DFT results

## Rh$_{3}$Sn$_{2}$Sr (P6mm, no. 183)
PBEsol+DMFT results
electronic specific heat coefficient: 4.596 mJ/(mol K²)

## CuNi$_{3}$Rh$_{2}$ (Fddd, no. 70)
r²SCAN results
ΔE$_{hull}$: 40 meV per atom
cohesive energy: 4.75 eV atom⁻¹
DOS at the Fermi level: 0.88 per eV per atom
bare Sommerfeld coefficient: 12.42 mJ/(mol K²)
crystallographic density D$_{x}$: 10.31 g/cm³

## CaO$_{3}$P (P2$_{1}$/c, no. 14)
r²SCAN results
vib. entropy (50 K): 6.0 J/(mol K)
vib. entropy (100 K): 23.5 J/(mol K)
vib. entropy (200 K): 61.0 J/(mol K)
vib. entropy (298 K): 92.0 J/(mol K)
vib. entropy (600 K): 161.5 J/(mol K)
vib. entropy (1000 K): 220.0 J/(mol K)

## AlC$_{2}$Ti$_{5}$ (P$\bar{6}$m2, no. 187), using the Zr$_{5}$AlC$_{2}$ cell parameters
PBEsol+DMFT results
electronic specific heat coefficient: 14.536 mJ/(mol K²)

## CoNi$_{2}$Si$_{4}$Ti$_{2}$ (P3m1, no. 156)
PBEsol+DMFT results
electronic specific heat coefficient: 7.038 mJ/(mol K²)

## manganese(II) bisulfate (Mn(HSO$_{4}$)$_{2}$) (P2$_{1}$/c, no. 14)
r2SCAN+U results
molar heat capacity at constant volume at 50 K: 46 J/(mol K)
molar heat capacity at constant volume at 100 K: 91 J/(mol K)
molar heat capacity at constant volume at 200 K: 148 J/(mol K)
molar heat capacity at constant volume at 298 K: 190 J/(mol K)
molar heat capacity at constant volume at 600 K: 257 J/(mol K)
molar heat capacity at constant volume at 1000 K: 289 J/(mol K)

## RuAl6Si2 (P-62m), (10-10) surface, 11.7 Å film
PBEsol+DMFT results
electronic specific heat coefficient: 4.806 mJ/(mol K²)

## In$_{3}$Mg$_{3}$Pt$_{2}$Rh (P$\bar{6}$2m, no. 189)
r²SCAN results
ΔE$_{hull}$: 55 meV per atom
cohesive energy: 3.83 eV atom⁻¹
DOS at the Fermi level: 0.36 per eV per atom
bare Sommerfeld coefficient: 7.65 mJ/(mol K²)
crystallographic density D$_{x}$: 9.03 g/cm³
ΔH$_{f}$ (incl. SOC): -0.569 eV atom⁻¹

## erbium nickel carbide (ErNiC<sub>2</sub>) (No. 38)
PBEsol+DMFT results
electronic specific heat coefficient: 2.964 mJ/(mol K²)

## ordered ZrSn$_{0.125}$Si$_{0.875}$ (P$\bar{1}$, no. 2)
r2SCAN, quasi-harmonic to first order, at constant pressure, with the electrons' part, if any results
constant-pressure heat capacity C$_{p}$ at room temperature computed with the r2SCAN functional: 45.4 J/(mol K)

## Al$_{3}$C$_{3}$Hf$_{4}$Nb$_{2}$ (C2/c, no. 15)
r²SCAN results
ΔE$_{hull}$: 44 meV per atom
cohesive energy: 6.72 eV atom⁻¹
DOS at the Fermi level: 0.32 per eV per atom
bare Sommerfeld coefficient: 9.1 mJ/(mol K²)
crystallographic density D$_{x}$: 8.92 g/cm³
ΔH$_{f}$ (incl. SOC): -0.729 eV atom⁻¹

## Co$_{2}$Ga$_{8}$Pr (Pbam, no. 55)
r²SCAN results
ΔE$_{hull}$: 25 meV per atom
DOS at the Fermi level: 0.31 per eV per atom
bare Sommerfeld coefficient: 8.0 mJ/(mol K²)
crystallographic density D$_{x}$: 7.68 g/cm³

## Co$_{2}$Zn (I4/mmm, no. 139)
r²SCAN results
ΔE$_{hull}$: 58 meV per atom
cohesive energy: 3.62 eV atom⁻¹
DOS at the Fermi level: 0.80 per eV per atom
bare Sommerfeld coefficient: 5.64 mJ/(mol K²)
crystallographic density D$_{x}$: 8.66 g/cm³

## AlSc$_{8}$ (I4/mmm, no. 139)
r²SCAN results
ΔE$_{hull}$: 79 meV per atom
cohesive energy: 4.03 eV atom⁻¹
DOS at the Fermi level: 1.02 per eV per atom
bare Sommerfeld coefficient: 21.60 mJ/(mol K²)
crystallographic density D$_{x}$: 3.00 g/cm³

## HfNb2N (P4/nmm)
PBEsol+DMFT results
electronic specific heat coefficient: 7.212 mJ/(mol K²)

## Ga$_{4}$Pd$_{3}$Zr$_{2}$ (Cmce, no. 64)
r²SCAN results
ΔE$_{hull}$: 37 meV per atom
cohesive energy: 4.59 eV atom⁻¹
DOS at the Fermi level: 0.58 per eV per atom
bare Sommerfeld coefficient: 12.42 mJ/(mol K²)
crystallographic density D$_{x}$: 8.67 g/cm³

## KCuO2 (Pmmm)
r2SCAN+U, harmonic results
first phononic bandgap edge ratio f$_{upper}$/f$_{lower}$ from r2SCAN+U (1 when there is no gap): 1.18
E$_{ZPE}$ (r²SCAN+U): 59.5 meV per atom
vibrational entropy at 298 K (r2SCAN+U): 91.2 J/(mol K)

## Be$_{2}$NpSi$_{2}$ (P4/nmm, no. 129)
r²SCAN results
cohesive energy: 4.60 eV atom⁻¹
DOS at the Fermi level: 0.33 per eV per atom
bare Sommerfeld coefficient: 3.90 mJ/(mol K²)
crystallographic density D$_{x}$: 7.20 g/cm³
ΔH$_{f}$ (incl. SOC): -0.323 eV atom⁻¹

## Pt$_{2}$RuSc$_{3}$ (P4/mmm, no. 123)
PBEsol+DMFT results
electronic specific heat coefficient: 5.484 mJ/(mol K²)

## CrO$_{6}$TeTm (P$\bar{3}$1c, no. 163)
r2SCAN+U results
vib. entropy (50 K): 9.0 J/(mol K)
vib. entropy (100 K): 35.1 J/(mol K)
vib. entropy (200 K): 96.3 J/(mol K)
vib. entropy (298 K): 153.9 J/(mol K)
vib. entropy (600 K): 284.4 J/(mol K)
vib. entropy (1000 K): 392.4 J/(mol K)

## Te3Se (Im-3m)
r2SCAN+rVV10 results
ΔE$_{hull}$: 122 meV per atom
cohesive energy: 2.45 eV atom⁻¹
DOS at the Fermi level: 0.53 per eV per atom
bare Sommerfeld coefficient: 5.00 mJ/(mol K²)
crystallographic density D$_{x}$: 6.53 g/cm³
ΔH$_{f}$ (incl. SOC): 0.102 eV atom⁻¹

## Sr2PdP2 (C2/m)
r²SCAN results
ΔE$_{hull}$: 44 meV per atom
cohesive energy: 4.02 eV atom⁻¹
DOS at the Fermi level: 0.36 per eV per atom
bare Sommerfeld coefficient: 4.25 mJ/(mol K²)
crystallographic density D$_{x}$: 4.79 g/cm³

## AlGaMn (P4$_{2}$/mmc, no. 131)
r²SCAN results
ΔE$_{hull}$: 61 meV per atom
cohesive energy: 3.39 eV atom⁻¹
DOS at the Fermi level: 0.53 per eV per atom
bare Sommerfeld coefficient: 3.75 mJ/(mol K²)
crystallographic density D$_{x}$: 5.15 g/cm³

## Ru2CuAl3, (010) film, about 12 Å thick ({110} on the underlying cubic axes)
PBEsol+DMFT results
electronic specific heat coefficient: 5.496 mJ/(mol K²)

## Ga$_{2}$Ni$_{5}$Pt$_{2}$ (C2/m, no. 12)
r²SCAN results
ΔE$_{hull}$: 81 meV per atom
cohesive energy: 4.74 eV atom⁻¹
DOS at the Fermi level: 0.85 per eV per atom
bare Sommerfeld coefficient: 18.00 mJ/(mol K²)
crystallographic density D$_{x}$: 12.35 g/cm³
ΔH$_{f}$ (incl. SOC): -0.260 eV atom⁻¹

## CoLa$_{4}$LiO$_{8}$ (Cmmm, no. 65)
r2SCAN+U results
vib. entropy (50 K): 27 J/(mol K)
vib. entropy (100 K): 94 J/(mol K)
vib. entropy (200 K): 228 J/(mol K)
vib. entropy (298 K): 333 J/(mol K)
vib. entropy (600 K): 553 J/(mol K)
vib. entropy (1000 K): 725 J/(mol K)

## Fe$_{2}$NiW (P4/mmm, no. 123), biaxial ε$_{∥}$ = -0.8%, (001) plane
PBEsol+DMFT results
electronic specific heat coefficient: 16.740 mJ/(mol K²)

## C$_{2}$MoTa (P$\bar{6}$m2, no. 187), +4.5% shear, axes [0001] and [11$\bar{2}$0]
PBEsol+DMFT results
electronic specific heat coefficient: 5.128 mJ/(mol K²)

## ordered Sc$_{0.5}$Ga$_{0.5}$N (Pna2$_{1}$, no. 33)
PBEsol, harmonic results
PBEsol first phonon gap edge ratio (upper/lower, 1 if gapless): 1.18
harmonic ZPVE at the GGA-PBEsol level: 71.5 meV per atom
S$_{vib}$ (298 K, PBEsol): 35.0 J/(mol K)
PBEsol harmonic phonon heat capacity per unit volume at 298 K: 2.42 MJ/(m³·K)

## Ti3MoRu3Co (P4mm), +1% biaxial strain in the (100) plane
PBEsol+DMFT results
electronic specific heat coefficient: 33.640 mJ/(mol K²)

## Co$_{3}$Fe$_{5}$ (Im$\bar{3}$m, no. 229)
r²SCAN results
molar heat capacity at constant volume at 50 K: 17.6 J/(mol K)
molar heat capacity at constant volume at 100 K: 84.8 J/(mol K)
molar heat capacity at constant volume at 200 K: 156.8 J/(mol K)
molar heat capacity at constant volume at 298 K: 178.4 J/(mol K)
molar heat capacity at constant volume at 600 K: 194.4 J/(mol K)
molar heat capacity at constant volume at 1000 K: 197.6 J/(mol K)

## 2H-AuAlO2 (P63/mmc)
r²SCAN results
vib. entropy (50 K): 6.4 J/(mol K)
vib. entropy (100 K): 20.4 J/(mol K)
vib. entropy (200 K): 48.8 J/(mol K)
vib. entropy (298 K): 74.8 J/(mol K)
vib. entropy (600 K): 133.2 J/(mol K)
vib. entropy (1000 K): 181.6 J/(mol K)